Calculated properties

compound & symmetry & system & theory & remark & result \\
\hline
monoclinic ZrSeS & P2$_1$/m & - & r2SCAN+rVV10 & - & rms displacement of Zr along the a axis at 298 K 0.084 angstrom; u$_{rms}$(Zr) along b at 298 K 0.080 angstrom; u$_{rms}$ of Zr along c at 298 K 0.124 angstrom; rms displacement of Se along the a axis at 298 K 0.093 angstrom; u$_{rms}$(Se) along b at 298 K 0.086 angstrom; u$_{rms}$ of Se along c at 298 K 0.093 angstrom \\
tetragonal Ni$_2$UGe$_2$ & I4/mmm & +1% (100) biaxial strain & HSE06 & - & magnetic moment per atom 0.00 Bohr magnetons per atom \\
cubic MnCu$_2$Te$_2$ & F$\bar{4}$3m & - & r2SCAN & - & electric field gradient V$_{zz}$ at Mn 2.26 ×10²¹ V/m²; quadrupole asymmetry parameter for manganese 0.10; magnitude of C$_Q$(Mn) 18.1 MHz; maximum manganese nuclear quadrupole resonance (NQR) frequency 5.41 MHz \\
tetragonal MgCuAgSiTe$_4$ & I$\bar{4}$ & using the AgCuCdSiTe$_4$ cell parameters & PBEsol & - & lowest zone-center optical phonon frequency (negative if imaginary) 36.00 cm^-1 \\
monoclinic Zn$_4$Au$_3$Mg$_2$ & C2/m & - & r2SCAN & - & ρλ along the worst axis 14.8 ×10⁻¹⁶ Ω m² \\
orthorhombic Pt$_2$MoTa & Cmmm & - & PBEsol+DMFT & - & theoretical energy gap 0.00 eV \\
tetragonal ReTi$_2$ & I4/mmm & - & r2SCAN & - & E$_f$ -0.32 eV per atom \\
orthorhombic Sr$_2$BN$_2$F & Pnma & Si at the B position & r2SCAN with HSE06 band edges & - & zero-phonon line for hole capture in charge state -1 1.93 eV; Franck–Condon shift for hole capture at charge -1 0.99 eV; average phonon energy for hole capture in charge state -1 45 meV; classical NMP hole-capture barrier (initial charge state -1) 0.22 eV; PL peak position for radiative hole capture by the -1 charge state 0.94 eV; emission bandwidth at 300 K for hole capture by a center of charge -1 0.59 eV \\
MgAl2O4 spinel & Fd-3m & Mg on Al's site & DD-RSH-CAM & further charges may be stable & (1+/0) level relative to the valence band maximum 1.92 eV; (1+/0) level's depth below the conduction band minimum 7.38 eV; (0/1-) level relative to the valence band maximum 2.41 eV; (0/1-) level's depth below the conduction band minimum 6.89 eV \\
trigonal SnTlNaBr$_6$ & P$\bar{3}$1c & - & r2SCAN+rVV10 & - & energy spacing of the two uppermost valence bands 0.26 eV \\
La2Au4AlGe3 & P-4m2 & - & r2SCAN & - & stiffness matrix element C$_{11}$ 155 GPa; stiffness matrix element C$_{12}$ 58.7 GPa; stiffness matrix element C$_{13}$ 87.5 GPa; stiffness matrix element C$_{33}$ 136 GPa; stiffness matrix element C$_{44}$ 50.4 GPa; stiffness matrix element C$_{66}$ 37.0 GPa \\
monoclinic BaLi$_2$P$_2$O$_7$ & C2/c & - & r2SCAN & - & stiffness matrix element C$_{46}$ 2.1 GPa \\
K2HfI6 & R-3 & - & r2SCAN+D3(BJ) & - & cell volume per atom 41.2 Å^3/atom \\
RbNaFe2Cl6 & C2/c & - & r2SCAN+U+rVV10 & - & E$_{hull}$ 55 meV atom⁻¹; calculated density 2.68 g/cc \\
orthorhombic La$_2$O$_4$ & Immm & T/K = 300 & r2SCAN & - & 3rd-order/2nd-order force ratio in percent for thermal displacements with classical statistics 17; % of heat-carrying phonon scattering from 4ph processes 9; off-diagonal contribution to lattice thermal conductivity in percent 2 \\
rhombohedral AgPd$_4$Sc$_3$ & R$\bar{3}$m & W at the Sc position (8-fold site), sublattice concentration 1/12 & MS1 & - & electronic DOS in a window of about ±0.4 eV centered on the Fermi energy 0.582 states/eV per atom \\
Al3Au2Zn & P4/mmm & - & HSE06 & - & electronic DOS in a window of about ±0.2 eV centered on the Fermi energy 0.231 states/eV per atom \\
rhombohedral AlNb$_2$TiC$_3$ & R3m & - & PET-OMat-S (machine-learned potential) & - & lowest zone-center optical phonon frequency (negative if imaginary) 73.17 cm^-1 \\
tetragonal Y$_2$Ge$_2$O$_7$ & - & - & r2SCAN & - & occupation n_4d per Y atom 1.1; VBM-referenced center of mass of the occupied Y 4d partial DOS -2.27 eV; occupation n_4s per Ge atom 0.5; VBM-referenced center of mass of the occupied Ge 4s partial DOS -6.52 eV; occupation n_4p per Ge atom 1.0; VBM-referenced center of mass of the occupied Ge 4p partial DOS -3.46 eV \\
CdS (0001)/YIr$_2$ interface & - & - & r2SCAN & - & interfacial energy per unit area (γ$_{int}$) -0.34 J/m² \\
triclinic Be$_2$YbH$_6$ & P$\bar{1}$ & - & r2SCAN & - & E$_f$ -0.26 eV per atom \\
trigonal CuCa$_2$PbSi$_2$O$_8$ & P$\bar{3}$m1 & - & r2SCAN & - & E$_f$ -2.53 eV per atom \\
xenotime HoPO$_4$ & - & n-type carriers & r2SCAN with spin–orbit coupling & - & Seebeck coefficient S at T = 300 K and doping concentration 1e+18 cm⁻³ -672 μV K⁻¹; Seebeck coefficient S at T = 300 K and doping concentration 1e+19 cm⁻³ -474 μV K⁻¹; Seebeck coefficient S at T = 300 K and doping concentration 1e+20 cm⁻³ -280 μV K⁻¹; Seebeck coefficient S at T = 300 K and doping concentration 1e+21 cm⁻³ -109 μV K⁻¹ \\
tetragonal Hg$_4$Te$_2$SeS & I$\bar{4}$2m & - & r2SCAN with spin–orbit coupling & The undoped crystal's own electrons and holes change the coefficient by 10 μV/K or more up to 10¹⁹ per cm³ at 300 K, up to 10²⁰ at 600 K and up to 10²⁰ at 900 K, and the second set's often at heavier doping and lower temperature too. Those values, of which some even have their sign reversed, hang on the gap, and on giving electrons and holes the same relaxation time. r2SCAN usually makes a gap too narrow. HSE06 gives these bands no gap & intrinsic Seebeck coefficient at 300 K -50 μV K⁻¹; intrinsic Seebeck coefficient at 600 K -46 μV K⁻¹; intrinsic Seebeck coefficient at 900 K -40 μV K⁻¹ \\